DFT results

At the r2SCAN level, K2AcRu2O7 [I4/mmm] shows a magnitude of the Ru spin magnetic moment with spin-orbit coupling of 1.17 μ_B.
At the r2SCAN level, tetragonal Ni2PtAl [P4/mmm] shows a magnitude of the Ni spin magnetic moment with spin-orbit coupling of 0.48 μ_B and a net spin magnetisation including spin-orbit coupling of 0.90 μB per formula unit.
At the r2SCAN level, tetragonal UB4 (uranium tetraboride) [P4/mbm] shows a magnitude of the U spin magnetic moment with spin-orbit coupling of 1.59 μ_B.
According to r2SCAN+U, monoclinic CsNaNpBr5 [C2/c] has a magnitude of the Np spin magnetic moment with spin-orbit coupling of 3.65 μ_B and a net spin magnetisation including spin-orbit coupling of 3.88 μB per formula unit.